DFT results

With r²SCAN, we obtain for BaMg6In6 in Immm, No. 71 a formation energy relative to the convex hull of 30 meV/atom, a cohesive energy of 2.30 eV/atom, a DOS at the Fermi level of 0.31 per eV per atom, an unrenormalized Sommerfeld coefficient γ0 of 9.5 mJ/(mol K²) and a calculated density of 4.95 g cm⁻³.
Calculations on Nb7Se12 in C2/m with r2SCAN+rVV10 yield a formation energy relative to the convex hull of 11 meV/atom, a cohesive energy of 5.23 eV/atom, a DOS at the Fermi level of 0.48 per eV per atom, an unrenormalized Sommerfeld coefficient γ0 of 21.5 mJ/(mol K²) and a calculated density of 6.53 g cm⁻³.
Calculations on NaBaP in P-62m, No. 189 with GGA-PBEsol yield a lowest ω_opt(Γ) (< 0 if imaginary) of 66.71 cm^-1, an orientation-averaged linear thermal expansion coefficient αL(300 K) of 18.29 ppm/°C, a Grüneisen parameter at room temperature of 1.376, an isobaric heat capacity Cp at room temperature of 73.38 J/(mol K) and a third-law entropy at 298.15 K of 113.49 J/(mol K).
Calculations on Ba5Au2O8 in I4/mmm, No. 139 with r²SCAN yield an entropy of lattice vibrations at 50 K of 58 J/(mol K), an entropy of lattice vibrations at 100 K of 158 J/(mol K), an entropy of lattice vibrations at 200 K of 321 J/(mol K), an entropy of lattice vibrations at 298 K of 442 J/(mol K), an entropy of lattice vibrations at 600 K of 684 J/(mol K) and an entropy of lattice vibrations at 1000 K of 872 J/(mol K).
Calculations on amorphous Si65La30B5 oxide with r2SCAN+rVV10 (remark: a learned potential made the glass) yield a S_vib at room temperature of 2.08 k_B per atom and an energy of zero-point motion of 90.9 meV/atom.
Calculations on Co4Ni3Pd in C2/m with r²SCAN yield a formation energy relative to the convex hull of 68 meV/atom, a cohesive energy of 4.58 eV/atom, a DOS at the Fermi level of 0.94 per eV per atom, an unrenormalized Sommerfeld coefficient γ0 of 17.60 mJ/(mol K²) and a calculated density of 9.54 g cm⁻³.
With r²SCAN, we obtain for CaBiO(PO4) in P-1, No. 2 a CV,m at 50 K of 29.6 J/(mol K), a CV,m at 100 K of 68.8 J/(mol K), a CV,m at 200 K of 116.0 J/(mol K), a CV,m at 298 K of 143.2 J/(mol K), a CV,m at 600 K of 178.4 J/(mol K) and a CV,m at 1000 K of 191.2 J/(mol K).
With r²SCAN, we obtain for Sr2Rh3PtSb4 in P-4m2, No. 115 a formation energy relative to the convex hull of 32 meV/atom, a cohesive energy of 4.37 eV/atom, a DOS at the Fermi level of 0.50 per eV per atom, an unrenormalized Sommerfeld coefficient γ0 of 11.8 mJ/(mol K²), a calculated density of 8.64 g cm⁻³ and a DFT+SOC formation energy of -0.780 eV/atom.
With r²SCAN, we obtain for SrNi2Pt in R-3m, No. 166 a formation energy relative to the convex hull of 114 meV/atom, a cohesive energy of 4.53 eV/atom, a DOS at the Fermi level of 0.64 per eV per atom, an unrenormalized Sommerfeld coefficient γ0 of 6.00 mJ/(mol K²), a calculated density of 8.55 g cm⁻³ and a DFT+SOC formation energy of -0.334 eV/atom.
Calculations on V4Fe5Ge in P4/mmm, No. 123 with PBEsol+DMFT yield a γ of 115.2 mJ/(mol K²).
Calculations on Co3Pt in Pmmn, No. 59 with PBEsol+DMFT yield a γ of 64.20 mJ/(mol K²).
With r²SCAN, we obtain for Be2GeSiAs4 in I-4, No. 82 an entropy of lattice vibrations at 50 K of 14.4 J/(mol K), an entropy of lattice vibrations at 100 K of 53.6 J/(mol K), an entropy of lattice vibrations at 200 K of 131.2 J/(mol K), an entropy of lattice vibrations at 298 K of 192.8 J/(mol K), an entropy of lattice vibrations at 600 K of 318.4 J/(mol K) and an entropy of lattice vibrations at 1000 K of 417.6 J/(mol K).
Calculations on K2MnNb6Cl18 in R-3, No. 148 with r2SCAN+U yield an entropy of lattice vibrations at 50 K of 94 J/(mol K), an entropy of lattice vibrations at 100 K of 286 J/(mol K), an entropy of lattice vibrations at 200 K of 624 J/(mol K), an entropy of lattice vibrations at 298 K of 864 J/(mol K), an entropy of lattice vibrations at 600 K of 1315 J/(mol K) and an entropy of lattice vibrations at 1000 K of 1652 J/(mol K).
With r²SCAN, we obtain for LiLaNiP2 in P4/nmm, No. 129 a formation energy relative to the convex hull of 22 meV/atom, a cohesive energy of 4.53 eV/atom, a DOS at the Fermi level of 0.25 per eV per atom, an unrenormalized Sommerfeld coefficient γ0 of 3.00 mJ/(mol K²) and a calculated density of 5.23 g cm⁻³.
When Cr (Im-3m) is measured, the Sommerfeld coefficient is 1.47 mJ/(mol K²) (low-temperature calorimetry). Calculations on A15 Cr with PBEsol+DMFT yield a γ of 1.525 mJ/(mol K²).
With a learned potential, harmonic, on a structure that the potential relaxed and DFT didn't, we obtain for Tl2In4SnSe8 in P4 an edge ratio ν_high/ν_low of the lowest-lying vibrational band gap predicted by an ML potential (1 for a gapless spectrum) of 1.23, a ZPE (MLIP) of 21.3 meV/atom and a vibrational entropy at 298 K by a learned potential of 681 J/(mol K).